DFT results

[r2SCAN] FeOsP8 in C2: total spin moment per formula unit = 0.00 μB
[r2SCAN] bismuth tungsten oxide Bi2WO6 in #42: total spin moment per formula unit = 0.00 μB
[r2SCAN] Y3Fe in Pnma: total spin moment per formula unit = 0.00 μB
[r2SCAN+rVV10] ZrSBr in Pmmn: total spin moment per formula unit = 0.00 μB
[r2SCAN+rVV10] Na2Po3U in #12: total spin moment per formula unit = 0.00 μB
[r2SCAN] calcium palladium aluminum silicide CaPdAlSi2 in #119: total spin moment per formula unit = 0.00 μB
[r2SCAN] Cu4O4STe in #198: total spin moment per formula unit = 0.00 μB
[r2SCAN] lanthanum iridium germanide La2IrGe in #11: total spin moment per formula unit = 0.00 μB
[HSE06] brucite-type CoH2O2 (remark: other calculations of this phase find no net moment): total spin moment per formula unit = 3.0 μB
[optB86b-vdW] Cl32Dy15I15Mg2 in #1 (remark: 4f moments left out): total spin moment per formula unit = 0.00 μB
[PBE] titanium tantalum vanadium oxide Ti2TaVO8 in #35 (remark: another spin order may be lower): total spin moment per formula unit = 2.00 μB
[r2SCAN] intermetallic Ca2MnRh3 in #166: total spin moment per formula unit = 0.00 μB
[r2SCAN] potassium cadmium tin telluride K2CdSnTe4 in #82: total spin moment per formula unit = 0.00 μB
[r2SCAN] intermetallic FePtCo in #156 (remark: another spin order may be lower): total spin moment per formula unit = 5.21 μB
[PBE] NiO in Fm-3m (remark: not the ground state): total spin moment per formula unit = 1.78 μB
[r2SCAN] Ca3LaH9 in Cm: total spin moment per formula unit = 0.00 μB
[AM05] strontium ruthenium oxide Sr2Ru3O8 in #12 (remark: other calculations of this phase find no net moment): total spin moment per formula unit = 1.11 μB
[r2SCAN] Tb2PdAl4Ge2 in I4/mmm (remark: 4f moments left out): total spin moment per formula unit = 0.00 μB
[r2SCAN+rVV10] TlBi2O4Br in Pba2: total spin moment per formula unit = 0.00 μB
[HSE06] Ni3V2O8 in Cmce: total spin moment per formula unit = 2.00 μB
[PBE] intermetallic MoRe4Al5 in #85: total spin moment per formula unit = 0.00 μB
[r2SCAN] intermetallic Hf4Ni5Sn4 in #215 (remark: the magnetic order is undecided): total spin moment per formula unit = 0.20 μB
[r2SCAN] lanthanum europium aluminum oxide LaEuAl2O6 in #44: total spin moment per formula unit = 6.0 μB
[r2SCAN] strontium selenide Sr4Se3 in #221: total spin moment per formula unit = 0.00 μB
[r2SCAN+rVV10] AcKPo2 in #123: total spin moment per formula unit = 0.00 μB
[r2SCAN] titanium tin oxide Ti2SnO6 in #162: total spin moment per formula unit = 0.00 μB
[r2SCAN+U+rVV10] potassium indium titanium bromide KIn2TiBr6 in #2: total spin moment per formula unit = 1.0 μB
[vdW-DF3-opt2] F2O3Ti2 in #8: total spin moment per formula unit = 0.00 μB
[r2SCAN] Ca4Ge3Si in #25: total spin moment per formula unit = 0.00 μB
[r2SCAN] lutetium indium carbide Lu3InC in #63: total spin moment per formula unit = 0.97 μB
[r2SCAN+rVV10] lead cadmium oxide PbCd2O4 in #55: total spin moment per formula unit = 0.00 μB
[r2SCAN] Cr2GeSe6Ti in #43: total spin moment per formula unit = 6.0 μB